SrLaGe3 (Cmcm, orthorhombic) / r2SCAN meta-GGA / density 5.69 g/cm³
rhombohedral BaTiO3, substitutional Co on the Ba site / r2SCAN with HSE06 band edges / zero phonon line (electron capture at charge +1) 2.43 eV / relaxation energy (electron capture at charge +1) 0.94 eV / mean phonon energy (electron capture at charge +1) 65 meV / lower bound on the Huang Rhys factor (electron capture at charge +1) 14.5
Tl2Sr(SeO3)2 (C2/m, monoclinic) / r2SCAN+rVV10 / electron effective mass 0.69 m_e
MnPt5Zn4 (P4/mmm, tetragonal) / HSE06 hybrid DFT / volume 14.5 Å³/atom
chalcopyrite ZnSnAs2 / HSE06+D3 / theoretical band gap 0.91 eV [observed: band gap = 0.7 eV]
LiNi2P3O10 (P2_1/m, monoclinic) / r2SCAN+U / vibrational free energy (50 K) 93 meV/atom / vibrational free energy (100 K) 93 meV/atom / vibrational free energy (200 K) 86 meV/atom / vibrational free energy (298 K) 74 meV/atom / vibrational free energy (600 K) 4 meV/atom / vibrational free energy (1000 K) -139 meV/atom
Y4AgZn (P4/mmm) / DFT (PBEsol) / density of states within about 0.2 eV of the Fermi level 1.418 states/eV per atom
TeO2 (C2/c) / PET-OMat-S+D3(BJ) (machine-learned potential) / lowest optical phonon at the zone centre (negative if imaginary) 111.8 cm⁻¹
La2PdSn6 (Amm2) / r2SCAN meta-GGA / interband ε2 (0.5 eV) 57 / interband ε2 (0.75 eV) 55 / interband ε2 (1 eV) 38 / interband ε2 (1.25 eV) 30 / interband ε2 (1.5 eV) 26 / interband ε2 (2 eV) 18
CaNiCN (P4/nmm, tetragonal) / DFT (PBEsol) / volume 10.8 Å³/atom
Sr4ZnN (C2/m, monoclinic) / r2SCAN+rVV10 / energy above hull 101 meV/atom / cohesive energy 2.70 eV/atom / density 3.38 g/cm³
Al0.72Zr0.21Sr0.07O1.57 glass / r2SCAN+rVV10 (remark: a learned potential made the glass) / density 3.834 g/cm³ / Young's modulus 130.724 GPa / mean coordination of the cations 5.120 / mean bond length 1.970 Å / formation energy -3.330 eV/atom
Ir3Ge2P2 (P2_1/c, monoclinic) / r2SCAN meta-GGA / mean Bader charge (Ir) -0.46 e / mean Bader charge (Ge) 0.54 e / mean Bader charge (P) 0.15 e
Ca4Cu3Zn2P5 (P6_3/mmc, hexagonal), p-type transport / r2SCAN+SOC (remark: The undoped crystal's own electrons and holes change the coefficient by 10 μV/K or more up to 10¹⁹ per cm³ at 300 K, up to 10¹⁹ at 600 K and up to 10²⁰ at 900 K, and the second set's often at heavier doping and lower temperature too. Those values hang on the gap, and on giving electrons and holes the same relaxation time. r2SCAN usually makes a gap too narrow. HSE06 gives these bands a gap of 0.59 eV) / Seebeck coefficient at 300 K (doping 1e+18 per cm³) 128 μV/K / Seebeck coefficient at 300 K (doping 1e+19 per cm³) 185 μV/K / Seebeck coefficient at 300 K (doping 1e+20 per cm³) 57 μV/K
Ag4Zn5 (I4/mmm, tetragonal) / r2SCAN meta-GGA / resistivity times mean free path along worst axis 8.83 ×10⁻¹⁶ Ω m²
HoInO3 (P63cm) / r2SCAN meta-GGA / formation energy -2.89 eV/atom